First-principles data

[PBEsol] NaInSe2 in I4/mcm: lowest ω_opt(Γ) (< 0 if imaginary) = 57.47 cm-1
[HSE06] potassium tetraselenotungstate in #62: ΔHf = -0.88 eV/atom
[PBEsol] wurtzite aluminium nitride in #186, 1.5 GPa: volume strain εV = -0.730 %
[RPBE] intermetallic AgNiCuBi in #156, in the AgAuCuBi lattice: density of states within about 0.2 eV of the Fermi energy = 0.479 states/eV per atom